With r2SCAN+rVV10, we obtain for the Mössbauer signal from 119Sn nuclei in SnBiKBr6 (P42nm, #102) an isomer shift against CaSnO3 or SnO2 (Sn) of 4.15 mm/s, a quadrupole splitting (Sn) of 0.19 mm/s, a field gradient Vzz (Sn) of -2.06 ×10²¹ V/m² and a field gradient's asymmetry (Sn) of 0.79. Calculations on orthorhombic MgNb2O6(100) covered by hexagonal MoSe2(0001) with r2SCAN+rVV10 yield a work of separation of 0.476 J/m², a shortest distance across of 2.66 Å and an interface dipole of 0.0422 eV. With r2SCAN with HSE06 band edges, we obtain for Ba vacancy in Ba3SrO4 (Cmmm) (site 2a at 0 0 0, in the growth that favours it most) (remark: further charges may be stable) a formation energy with Fermi level at valence band top (charge -1) of 2.57 eV and a formation energy with Fermi level at valence band top (charge -2) of 3.10 eV. Calculations on Ti2YN3 (I4/mmm, #139) with DFT (r2SCAN) yield a net moment of 0.00 μB per atom. With HSE06 with spin–orbit coupling, we obtain for ordered Ba1.5Sr0.5Si (Pmc21, #26) a undoped Seebeck coefficient (300 K) of -158 μV/K, a undoped Seebeck coefficient (600 K) of -140 μV/K and a undoped Seebeck coefficient (900 K) of -162 μV/K. Calculations on SnSi4O9 (C2, #5) (pressurized to 4.5 GPa) with G0W0+BSE yield a binding energy of the lowest direct exciton of 0.724 eV, an energy of the lowest bright exciton of 4.680 eV and a refractive index at 589 nm with excitons of 1.910. Calculations on La4Sr3Te8 (C2/m, #12) with r2SCAN+rVV10 yield a volume of 37.0 Å³ per atom. With DFT (r2SCAN), we obtain for ScY3C2Te2 (P3m1, #156) an interband ε2 (3 eV) of 6.1 and an interband ε2 (5 eV) of 9.3. Calculations on tetragonal GeO2(100) covered by cubic Ra(110) with r2SCAN+rVV10 yield a shortest distance across of 2.57 Å and an interface dipole of -3.69 eV. Calculations on Fr2YInCl6 (Fm-3m) with r2SCAN+rVV10 yield a highest NQR line (Cl) of 3.64 MHz. With rVV10, we obtain for a neutral missing S atom (site 3 of 3) in GaS (C2/m, #12) (sulfur-rich, 36 atoms/cell) a defect formation energy of 2.71 eV. Calculations on a random alloy of Ag2Zn0.75Fe0.25SiS4 (Pc) with DFT (r2SCAN) yield an energy of formation of -0.59 eV per atom. Calculations on RhNiCa2N2 (Pmmm, #47) with DFT (r2SCAN) yield a reflectance (450 nm) of 39 %, a reflectance (550 nm) of 41 %, a reflectance (633 nm) of 50 % and a reflectance (650 nm) of 51 %. Calculations on Mn3Ti3S8 (R-3m) with DFT (r2SCAN) yield a field gradient Vzz (Ti) of 1.35 ×10²¹ V/m², a field gradient's asymmetry (Ti) of 0.60, a quadrupole coupling size (Ti) of 8.08 MHz and a highest NQR line (Ti) of 1.67 MHz. With rVV10, we obtain for FeRh4ZnIn2 (P4/mmm) an orbital moment of the most magnetic element of 0.083 μB, a Poisson's ratio (Hill average) of 0.328, a longitudinal speed of sound in a polycrystal of 4.941 km/s, a transverse speed of sound in a polycrystal of 2.498 km/s and an elastic Debye temperature of 333.5 K. With DFT (r2SCAN), we obtain for GaCdMn4C2 (P-6m2, #187) a net moment of 1.27 μB per atom.